Crystal, Space group, Method, Result
AmCuOTe, P4/nmm, DFT-r2SCAN, imaginary part of the dielectric constant due to interband transitions at 0.5 eV 23; imaginary part of the dielectric constant due to interband transitions at 0.75 eV 13; imaginary part of the dielectric constant due to interband transitions at 1 eV 4.3; imaginary part of the dielectric constant due to interband transitions at 1.25 eV 3.0; imaginary part of the dielectric constant due to interband transitions at 1.5 eV 2.4; imaginary part of the dielectric constant due to interband transitions at 2 eV 0.42
Y-Zr compound YZr5, Cm, DFT-r2SCAN, imaginary part of the dielectric constant due to interband transitions at 3 eV 15; imaginary part of the dielectric constant due to interband transitions at 5 eV 7.0
Fe-Ir-Al compound Fe2IrAl, F-43m, DFT-r2SCAN, imaginary part of the dielectric constant due to interband transitions at 3 eV 16; imaginary part of the dielectric constant due to interband transitions at 5 eV 8.6
Ca-Mg-Ag compound Ca6MgAg, I4/mmm, DFT-r2SCAN, imaginary part of the dielectric constant due to interband transitions at 3 eV 2.8; imaginary part of the dielectric constant due to interband transitions at 5 eV 2.8
potassium thorium selenide (KTh2Se6), Immm, r2SCAN+rVV10, imaginary part of the dielectric constant due to interband transitions at 3 eV 2.1; imaginary part of the dielectric constant due to interband transitions at 5 eV 5.3
Y6As3PS2, C2/m, DFT-r2SCAN, imaginary part of the dielectric constant due to interband transitions at 0.5 eV 3.7; imaginary part of the dielectric constant due to interband transitions at 0.75 eV 1.1; imaginary part of the dielectric constant due to interband transitions at 1 eV 0.59; imaginary part of the dielectric constant due to interband transitions at 1.25 eV 0.51; imaginary part of the dielectric constant due to interband transitions at 1.5 eV 0.46; imaginary part of the dielectric constant due to interband transitions at 2 eV 3.4
Sc-Pd-Au compound Sc2Pd3Au4, C2/m, DFT-r2SCAN, imaginary part of the dielectric constant due to interband transitions at 0.5 eV 52; imaginary part of the dielectric constant due to interband transitions at 0.75 eV 29; imaginary part of the dielectric constant due to interband transitions at 1 eV 32; imaginary part of the dielectric constant due to interband transitions at 1.25 eV 22; imaginary part of the dielectric constant due to interband transitions at 1.5 eV 15; imaginary part of the dielectric constant due to interband transitions at 2 eV 17
Mo-Rh compound MoRh2, Pnma, DFT-r2SCAN, imaginary part of the dielectric constant due to interband transitions at 3 eV 33; imaginary part of the dielectric constant due to interband transitions at 5 eV 9.5
Rh-Zn-Al compound Rh2ZnAl, Pmma, DFT-r2SCAN, imaginary part of the dielectric constant due to interband transitions at 0.5 eV 34; imaginary part of the dielectric constant due to interband transitions at 0.75 eV 21; imaginary part of the dielectric constant due to interband transitions at 1 eV 16; imaginary part of the dielectric constant due to interband transitions at 1.25 eV 16; imaginary part of the dielectric constant due to interband transitions at 1.5 eV 16; imaginary part of the dielectric constant due to interband transitions at 2 eV 16
Yb2Ga, Pnma, DFT-r2SCAN, imaginary part of the dielectric constant due to interband transitions at 0.5 eV 57; imaginary part of the dielectric constant due to interband transitions at 0.75 eV 31; imaginary part of the dielectric constant due to interband transitions at 1 eV 27; imaginary part of the dielectric constant due to interband transitions at 1.25 eV 28; imaginary part of the dielectric constant due to interband transitions at 1.5 eV 22; imaginary part of the dielectric constant due to interband transitions at 2 eV 20
Co-Ni-Pt compound Co4NiPt, Pmmm, DFT-r2SCAN, imaginary part of the dielectric constant due to interband transitions at 3 eV 15; imaginary part of the dielectric constant due to interband transitions at 5 eV 5.0
Ti-Zn-Ga compound Ti3ZnGa2, P4/mmm, DFT-r2SCAN, imaginary part of the dielectric constant due to interband transitions at 3 eV 14; imaginary part of the dielectric constant due to interband transitions at 5 eV 11
La-Au-Sn compound La6Au5Sn, Cmmm, DFT-r2SCAN, imaginary part of the dielectric constant due to interband transitions at 3 eV 6.8; imaginary part of the dielectric constant due to interband transitions at 5 eV 8.2
scandium tin phosphide (Sc2SnP), Cmcm, DFT-r2SCAN, imaginary part of the dielectric constant due to interband transitions at 3 eV 14; imaginary part of the dielectric constant due to interband transitions at 5 eV 9.1
palladium tin antimonide (Pd3SnSb), Cm, DFT-r2SCAN, imaginary part of the dielectric constant due to interband transitions at 3 eV 10; imaginary part of the dielectric constant due to interband transitions at 5 eV 7.8
Ag-Ga-Al compound AgGa8Al6, P-3, DFT-r2SCAN, imaginary part of the dielectric constant due to interband transitions at 0.5 eV 263; imaginary part of the dielectric constant due to interband transitions at 0.75 eV 118; imaginary part of the dielectric constant due to interband transitions at 1 eV 81; imaginary part of the dielectric constant due to interband transitions at 1.25 eV 50; imaginary part of the dielectric constant due to interband transitions at 1.5 eV 36; imaginary part of the dielectric constant due to interband transitions at 2 eV 27